Within r2SCAN+D3(BJ), BaSrTe₂ [P4/mmm] is found to have a conventional cell volume of 161.2 Å³ and a number of formula units Z of 1.
Bi₃AsSe₃ [R3m] was studied in DFT (r2SCAN), where its volume of the conventional unit cell (hexagonal axes, Z = 3) equals 624.3 Å³ and its volume per atom equals 29.73 Å³.
Hg₃ZrS₂Cl₆ [P3̄m1] was studied in r2SCAN+rVV10, where its unit cell volume equals 332.4 Å³ and its number of formula units Z equals 1.
Within DFT (PBEsol), ThCr₂B₆ [Immm] is found to have a volume of the unit cell (18 atoms) of 167.0 Å³.
Within PET-MAD-S 1.6 (machine-learned potential), Hg₂SSe [R3̄m] is found to have a cell volume (hexagonal axes) of 270.4 Å³, a number of atoms in the cell of 12 and a volume per atom of 22.53 Å³.
Hf₆CuTe₂ [P6̄2m] was studied in DFT (PBEsol), where its conventional cell volume (Z = 1) equals 181.3 Å³.
AcPaC₂ [R3̄m] was studied in DFT (r2SCAN), where its unit cell volume (hexagonal axes, 12 atoms) equals 231.8 Å³.
WReS₄ [P6̄m2] was studied in PBE+D3(BJ), where its conventional cell volume equals 102.7 Å³ and its number of formula units Z equals 1.
Within DFT (r2SCAN), LiBa₂AgP₂ [P6̄m2] is found to have a unit cell volume of 155.0 Å³ and a number of atoms in the cell of 6.
Within DFT (r2SCAN), Ta₂Mo₃ [R3̄m] is found to have a volume of the unit cell (hexagonal axes) of 247.2 Å³ and a number of formula units Z of 3.
AlIn₃As₄ [P4̄3m] was studied in DFT (LDA), where its cell volume (8 atoms) equals 209.2 Å³ and its volume per atom equals 26.15 Å³.
MgMnS₂ [Cm] was studied in SevenNet-0 (machine-learned potential) (remark: not the ground state), where its unit-cell volume (8 atoms) equals 142.5 Å³.